Computed values

Hf$_{4}$S$_{5}$SeTe$_{2}$ (#6), isolated sheet, 1 layer thick by LDA => D(E) averaged from about 0.2 eV below to about 0.2 eV above E$_{F}$ 0.158 states/eV per atom
KC$_{6}$HO$_{4}$Cl$_{2}$·2H$_{2}$O (#14) by r2SCAN+rVV10 => average QTAIM charge of K 0.89 e, average QTAIM charge of H 0.64 e, average QTAIM charge of C 0.62 e, average QTAIM charge of O -1.22 e, average QTAIM charge of Cl -0.22 e
ZnSnSbP (#9) by HSE06 => theoretical smallest direct band-gap energy E$_{g}$,dir 0.93 eV
(001)-oriented Sn$_{3}$Ge$_{4}$ surface (#12), H-capped slab of thickness 12.8 Å by r2SCAN+SOC => surface ionization potential 4.48 eV